Calculations on Fe<sub>3</sub>Ir in Fm-3m with DFT (PBEsol) yield an average current spin polarisation with electron–phonon scattering alone of 36 %, a maximum spin polarization of the phonon-limited current over all directions of 36 %, a magnitude of the mean phonon-limited current spin polarization of 36 % and a phonon-limited resistivity along the most conductive direction at 300 K of 18.13 μΩ cm.